DFT results

[SevenNet-l3i5 (machine-learned potential)] Na3TeO3F3 (space group R3): volume = 14.1 Å^3/atom
[PET-MAD-S 1.6 (machine-learned potential)] In3Al2N2P3 (space group R3m), -3% biaxial strain in the (0001) plane: volume = 18.4 Å^3/atom
[DFT (PBEsol)] NbVSb4 (space group Cm): volume = 21.2 Å^3/atom
[r2SCAN meta-GGA] SrGe3Si4 (space group P-3m1): volume = 22.6 Å^3/atom
[PET-OMat-S (machine-learned potential)] Ni8Zn (space group I4/mmm), +1% uniaxial strain along [110]: volume = 11.0 Å^3/atom
[vdW-DF2] BeMg3S4 (space group I-42m): volume = 21.1 Å^3/atom
[r2SCAN meta-GGA] LiAuAl2S4 (space group I-4): volume = 20.3 Å^3/atom
[r2SCAN meta-GGA] RbNaTcF6 (space group P-31c): volume = 18.4 Å^3/atom
[DFT-LDA] Mg2TiO4 (space group C2/m): volume = 11.2 Å^3/atom
[r2SCAN meta-GGA] Sc5Au2Si2 (space group Cmce): volume = 19.8 Å^3/atom
[r2SCAN meta-GGA] Rh5AgGa4 (space group P4/mmm): volume = 14.0 Å^3/atom
[DFT (PBEsol)] In2PAs (space group P3m1): volume = 26.7 Å^3/atom